DFT results

orthorhombic Y3Mg2Cu3Tl in Amm2
functional: r²SCAN
formation energy: -0.27 eV/atom

La5HgN2 in Cmmm
functional: r²SCAN
density: 7.33 g/cm³
cohesive energy: 4.65 eV/atom
states at Fermi level: 0.75 per eV per atom

Ca2NiReO6 in P21/c
functional: r²SCAN
net magnetic moment: 0.10 μB/atom

SnGe3S2Se2 in Pm
functional: GGA-PBEsol
mean electron effective mass: 0.21 m_e

Na2W2O7 in Cmce
functional: r2SCAN+rVV10
calculated band gap: 4.34 eV

orthorhombic K2PtAs2 in Cmcm
functional: r²SCAN
density: 4.65 g/cm³
energy above competing phases: 0 meV/atom
cohesive energy: 3.25 eV/atom

cubic Mg3Ag in Pm-3n
functional: r²SCAN
volume: 20.2 Å³/atom

monoclinic AsSI in P21/c
functional: r2SCAN+D4
formation energy: -0.20 eV/atom

monoclinic SnAs2S in P21/m
functional: r2SCAN+rVV10
net magnetic moment: 0.00 μB/atom

monoclinic Cs2PO3 in C2/m
functional: r2SCAN, of the electrons alone, at long wavelengths
refractive index: 1.603
birefringence: 0.038

orthorhombic Na3InSiO5 in Pna21, gap: G0W0
functional: the Bethe-Salpeter equation (on r2SCAN's bands)
binding energy of the lowest singlet exciton by the Bethe-Salpeter equation: 0.788 eV
height of the first bright exciton above the lowest singlet: 546 meV
separation of the lowest singlet from the first that isn't dark: 0.000 meV
height of the lowest singlet exciton above the lowest triplet: 52.7 meV

Rb3(OH)3·2H2O in Pm
functional: r2SCAN+rVV10
density: 3.15 g/cm³
energy above competing phases: 13 meV/atom
cohesive energy: 3.55 eV/atom